Simulation summary

Formula; Symmetry; Case; Functional; Electronic relative permittivity ε_el provided to AMSET
Na2MgGeTe4; I-42m; -; perturbation theory (r2SCAN); 7.5
CdAg2GeTe4; Pc; -; perturbation theory (r2SCAN); 10.3
LiZr2N3; Cmcm; -; perturbation theory (r2SCAN); 7.5
ordered Sn0.5Ge0.5Te; Cc; -; perturbation theory (r2SCAN); 30.5
Sn12CdTe10S3; R3; temperature: 300, bands: hse06, carriers: holes, doping: 19; perturbation theory (r2SCAN); 26.1
Ba2SbBr; R-3m; -; perturbation theory (r2SCAN); 6.0
PbCuScTe3; Cmcm; temperature: 600, bands: hse06, carriers: electrons, doping: 19; perturbation theory (r2SCAN); 16.0
ordered SnTe0.5Se0.5; Pmc2_1; temperature: 900, bands: hse06, carriers: electrons, doping: 19; perturbation theory (r2SCAN); 18.4
AgCu3O2; Ibam; temperature: 900, bands: hse06, carriers: electrons, doping: 19; perturbation theory (r2SCAN+U); 6.7
Ga2AuCuTe4; Pc; temperature: 900, bands: hse06, carriers: holes, doping: 19; perturbation theory (r2SCAN); 12.2
spinel In2CdO4; -; -; perturbation theory (r2SCAN); 4.4